Task: estimate the r²SCAN with spin–orbit coupling result for VCrMnAl (F-43m).
Answer: orbital moments (spins along a, V) -0.017 μB, orbital moments (spins along a, Cr) -0.006 μB, orbital moments (spins along a, Mn) 0.012 μB and orbital moments (spins along a, Al) 0.003 μB

Task: estimate the r²SCAN with spin–orbit coupling result for V2CrPtN (P4/mmm).
Answer: orbital moments (spins along c, V) -0.012 μB, orbital moments (spins along c, Cr) 0.022 μB, orbital moments (spins along c, Pt) 0.004 μB, orbital moments (spins along a, V) 0.003 μB and orbital moments (spins along a, Pt) 0.003 μB

Task: estimate the r²SCAN with spin–orbit coupling result for CrTiMoO6 (P42nm).
Answer: orbital moments (spins along c, Cr) -0.029 μB, orbital moments (spins along c, Mo) -0.050 μB, orbital moments (spins along a, Cr) -0.028 μB and orbital moments (spins along a, Mo) -0.039 μB

Task: estimate the r²SCAN with spin–orbit coupling result for Mn3RhN antiperovskite.
Answer: orbital moments (spins along a, Rh) 0.012 μB

Task: estimate the r²SCAN with spin–orbit coupling result for LiBaMnO3 (Cmcm).
Answer: orbital moments (spins along b, Mn) -0.021 μB

Q: What does r²SCAN with spin–orbit coupling give for VMnCoGe (F-43m)?
A: The orbital moments (spins along c, Co) is 0.047 μB and the orbital moments (spins along a, Co) is 0.043 μB.

Q: What does r²SCAN with spin–orbit coupling give for CrHI4 (C2/c)?
A: The orbital moments (spins along b, Cr) is 0.047 μB.

Task: estimate the r²SCAN with spin–orbit coupling result for YCoP (P-6m2).
Answer: orbital moments (spins along a, Co) 0.054 μB

Q: What does r²SCAN with spin–orbit coupling give for Heusler Co2TiAl?
A: The orbital moments (spins along c, Co) is 0.032 μB.

Task: estimate the r²SCAN with spin–orbit coupling result for Nb2Co2Ir (P4/mbm).
Answer: orbital moments (spins along c, Nb) -0.004 μB, orbital moments (spins along a, Nb) 0.001 μB and orbital moments (spins along a, Co) 0.045 μB

Task: estimate the r²SCAN with spin–orbit coupling result for CoNiGa2 (P4/mmm).
Answer: orbital moments (spins along c, Co) 0.041 μB, orbital moments (spins along c, Ni) 0.012 μB, orbital moments (spins along a, Co) 0.039 μB and orbital moments (spins along a, Ni) 0.005 μB